When Zr3O(0001)/MgAl2Se4(0001) is calculated with r2SCAN+rVV10 (remark: this method failed a lab check: work of separation), the interface separation energy is 0.866 J m-2.

When Ti2GaGe3 in Amm2, #38 (+0.8% (001) biaxial strain) is calculated with r2SCAN, the unit-cell edge length a is 3.697 Å, the length of lattice vector b is 3.689 Å, the unit cell dimension c is 14.12 Å, the density ρ is 6.612 g/cm^3, the average nearest-neighbor distance ⟨dNN⟩ is 2.623 Å and the shortest Ge nearest-neighbour distance is 2.596 Å.

We ran r2SCAN on BaGe(BO3)2 in R-3 and found that its rms atomic displacement of barium per Cartesian direction at 0 K is 0.038 Å, its rms atomic displacement of germanium per Cartesian direction at 0 K is 0.034 Å, its rms atomic displacement of boron per Cartesian direction at 0 K is 0.051 Å and its rms atomic displacement of oxygen per Cartesian direction at 0 K is 0.056 Å.

When Fe4PtPd in F-43m is calculated with r2SCAN+rVV10, the theoretical band gap is 0.00 eV.

We ran r2SCAN on AgGaO2 in Pna21, #33 (remark: By 300 K the gap moves by over half of itself, which is too much for a theory of second order) and found that its square root of the 1D mean-square displacement of O at 0 K is 6.0 pm, its square root of the 1D mean-square displacement of O at 300 K is 11.7 pm, its square root of the 1D mean-square displacement of Ga at 0 K is 4.0 pm, its square root of the 1D mean-square displacement of Ga at 300 K is 9.7 pm, its square root of the 1D mean-square displacement of Ag at 0 K is 5.2 pm and its square root of the 1D mean-square displacement of Ag at 300 K is 15.2 pm.

When the (10-11) face of Mg(OH)Br in P63mc, #186 is calculated with r2SCAN+rVV10, the surface formation energy is 0.31 J m-2.

When Sc2SnN in P63/mmc, #194 is calculated with HSE06, the N(E) within ~0.2 eV of EF is 0.269 states/eV per atom.

We ran r2SCAN with HSE06's shift on amorphous Si73C27 at 2.223 g/cm³ (remark: a learned potential made the glass; this method failed a lab check: refractive index) and found that its RI at 633 nm is 3.479.

We ran evGW0@r2SCAN on C5FeO5 in C2/c, #15 (-1% (001) biaxial strain) and found that its theoretical band gap is 6.77 eV.

When Zr2BBi in P63/mmc, #194 is calculated with r2SCAN, the volume-normalised absorption cross-section of a small spherical particle in water over 400–700 nm is 17 μm²/μm³ and the volume-normalised absorption cross-section of a small spherical particle in water over 700–1350 nm is 5.0 μm²/μm³.

We ran r2SCAN+D3(BJ) on HfTi4S3Se7 in P3m1, #156 (fixed HfSn4S3Se7 cell) and found that its lowest optical phonon frequency at Γ (imaginary shown as negative) is -35.12 cm-1.

We ran r2SCAN on CsWN2 in Fd-3m, #227 and found that its net magnetic moment μ is 0.00 μB per atom.

When F-43m SiC(100) on P63cm YInO3(10-10) is calculated with r2SCAN+rVV10, the shortest interatomic distance across the interface is 1.64 Å.

We ran r2SCAN+rVV10 on Nd5Mg in R32, #155 and found that its G is 18 GPa and its tensile modulus is 46 GPa.

When Al4S2TeSe3 in P1, #1 is calculated with SCAN+rVV10, the directionally averaged hole effective mass (harmonic mean) is 1.136 m0 and the mixing energy relative to Al2SSe2 and Al2STe2 in the Imm2 structure is 11.72 meV per atom.

When LiSrLaO3 in Pnma, #62 is calculated with r2SCAN, the conduction-band density-of-states effective mass is 1.2 m0, the Nc at 300 K is 3.4e+19 cm^-3, the energy offset of the second conduction band from the first is 0.09 eV, the effective mass of holes is 3.5 m0, the density-of-states mass md* for holes is 4.6 m0 and the VB effective density of states at 300 K is 2.5e+20 cm^-3.